BEEF-vdW run on PbZn5S4Se2 in P3m1, no. 156 finished: formation energy = -0.72 eV atom⁻¹
r2SCAN+U run on FeGa2(PO4)3 in C2, no. 5, at 300 K finished: frequency ω at which the normalized cumulative κ_L of 100 nm grains reaches 50% = 54 1/cm
r2SCAN+SOC run on SrNb2O6 in P2_1/c, no. 14, n-type carriers finished: highest power factor normalised by the relaxation time at 300 K = 12 ×10¹⁰ W/(m K² s), highest power factor normalised by the relaxation time at 600 K = 29 ×10¹⁰ W/(m K² s), highest power factor normalised by the relaxation time at 900 K = 42 ×10¹⁰ W/(m K² s)
r2SCAN+SOC run on BiRuSe in P2_1/c, no. 14, holes (remark: The undoped crystal's own electrons and holes change the coefficient by 10 μV/K or more up to 10¹⁹ per cm³ at 600 K and up to 10²⁰ at 900 K, and the second set's often at heavier doping and lower temperature too. Those values, of which some even have their sign reversed, hang on the gap, and on giving electrons and holes the same relaxation time. r2SCAN usually makes a gap too narrow. HSE06 gives these bands a gap of 0.80 eV) finished: maximum PF/τ at 300 K with a Seebeck coefficient of at least 100 μV/K in magnitude = 16 ×10¹⁰ W/(m K² s)
DFT-HSE06 run on ThW2O8 in C2/c, no. 15 finished: calculated VBM–CBM gap = 5.54 eV
DFT-r2SCAN run on Pt2NiSn in I4/mmm, no. 139 finished: resistivity × MFP, worst axis = 24.1 ×10⁻¹⁶ Ω m²
r2SCAN+rVV10 run on K2InGaSn4 in P2_1, no. 4 finished: calculated VBM–CBM gap = 0.48 eV
DFT-r2SCAN run on Na6InCl8 in Fm-3m finished: E_above_hull = 54 meV per atom, atomisation energy per atom = 3.16 eV atom⁻¹, density = 2.48 g/cc
DFT-r2SCAN run on Mg5InGa in P4/mmm, no. 123 finished: unscreened free-carrier plasma energy ħω_p = 6.28 eV, smallest principal Drude plasma energy ħω_p = 6.18 eV, first (lowest) plasmon energy = 11.61 eV, LSPR quality factor −ε′/ε″ (λ = 633 nm) = 1.0, opaque-surface solar absorptance α_sol = 25 %, luminous transmittance T_lum for a 10 nm thin film = 18 %
DFT-r2SCAN run on InBO3 in Pnma, no. 62 finished: electric field gradient V_zz at In = 4.95 ×10²¹ V/m², asymmetry parameter of the electric field gradient at In = 0.81, absolute value of eQV_zz/h at the indium nucleus = 92.4 MHz, highest zero-field quadrupole resonance frequency of the In nuclei = 14.5 MHz, electric field gradient V_zz at B = 2.90 ×10²¹ V/m², asymmetry parameter of the electric field gradient at B = 0.06
rev-vdW-DF2 run on TiSn2S6 in R-3, sheet, 2 layers (remark: doubtful: the cells may differ in a second way, such as a distortion that only some of them made, so their differences needn't come from the stated change) finished: cleavage energy = 0.26 J/m2
DFT-r2SCAN run on Ba2RhNbO6 in P6_3/mmc, no. 194 finished: volume per atom = 13.7 Å³/atom
DFT-r2SCAN run on TiMnIrSi in F-43m, no. 216, at 300 K finished: frequency ω at which the normalized cumulative κ_L of 100 nm grains reaches 50% = 114 1/cm, frequency ω at which the normalized cumulative κ_L of 100 nm grains reaches 90% = 301 1/cm
DFT-r2SCAN run on YNbO4 in I4_1/amd, no. 141 finished: static dielectric constant = 12.6
DFT-r2SCAN run on Sr3CaTa2O9 in P2_1/c, no. 14 finished: E_above_hull = 0.0 meV per atom, atomisation energy per atom = 6.60 eV atom⁻¹, density = 6.52 g/cc, formation energy with SOC = -3.336 eV atom⁻¹
PET-OMat-S (machine-learned potential) run on ZrNbC in P-3m1, no. 164, 2 + 2 superlattice finished: arithmetic mean of the Voigt and Reuss shear moduli = 55.82 GPa, polycrystalline Young's modulus (Hill) = 150.5 GPa, elastic tensor component C11 = 311.9 GPa, elastic tensor component C12 = 92.89 GPa, elastic tensor component C13 = 91.02 GPa, elastic tensor component C33 = 310.9 GPa